{"formula": "HfSi2N4", "sg": "#160", "xc": "LDA", "unit cell volume (hexagonal axes, 42 atoms) [Å³]": 414.8}
{"formula": "CoAl3O6", "sg": "#148", "xc": "r2SCAN", "unit cell volume (hexagonal axes, 60 atoms) [Å³]": 510.6, "volume per atom [Å³]": 8.510}
{"formula": "Ga3AlN3P", "sg": "P3m1", "xc": "PET-OMAD-S (machine-learned potential)", "conventional cell volume (8 atoms) [Å³]": 104.1, "volume per atom [Å³]": 13.02}
{"formula": "Ta3BiN4O4", "sg": "#8", "xc": "CHGNet 0.3.0 (machine-learned potential)", "unit cell volume (24 atoms) [Å³]": 351.4}
{"formula": "RhCu7", "sg": "Fm-3m", "xc": "HSE06", "unit cell volume (Z = 4) [Å³]": 391.4}
{"formula": "In2GaAl2P5", "sg": "#8", "xc": "MACE-MPA-0 (machine-learned potential)", "unit cell volume (20 atoms) [Å³]": 459.8, "volume per atom [Å³]": 22.99}
{"formula": "MnZnTe2", "sg": "#164", "xc": "optB88-vdW", "remark": "not the ground state", "cell volume V (Z = 1) [Å³]": 99.13}
{"formula": "MnIrAs", "sg": "#62", "xc": "r2SCAN", "volume of the unit cell (12 atoms) [Å³]": 184.9}
{"formula": "silver monohydride", "sg": "#194", "xc": "PBEsol", "conventional cell volume (Z = 2) [Å³]": 39.62, "volume per atom [Å³]": 9.905}
{"formula": "CdHgSeTe", "sg": "I212121", "xc": "PBEsol", "volume of the conventional unit cell (16 atoms) [Å³]": 501.2}
{"formula": "γ-Nb4N3", "xc": "LDA", "unit-cell volume [Å³]": 160.6, "number of atoms in the cell": 14}
{"formula": "CsMn2TlSb2", "sg": "#99", "xc": "r2SCAN+rVV10", "conventional cell volume [Å³]": 184.1, "number of atoms in the cell": 6}